[r2SCAN shifted to the HSE06 gap] RbK3Cr2O8 (space group P-3m1): refractive index at 589 nm (across c) = 1.82, refractive index at 589 nm (along c) = 1.85
[r2SCAN+rVV10 shifted to the HSE06 gap] WS8Cl6 (space group P-1): refractive index at 589 nm (at 9° from c) = 2.31, refractive index at 589 nm (perpendicular to the bc plane) = 2.42, refractive index at 589 nm (along b) = 2.58
[r2SCAN shifted to the HSE06 gap] K3PaV2O8 (space group C2/m): refractive index at 589 nm (at 30° from a) = 1.99, refractive index at 589 nm (along b) = 2.00, refractive index at 589 nm (at 33° from c) = 2.01
[r2SCAN shifted to the HSE06 gap] Ca2NbWN5 (space group Cmc2_1): refractive index at 589 nm (along a) = 2.98, refractive index at 589 nm (along b) = 2.88, refractive index at 589 nm (along c) = 2.58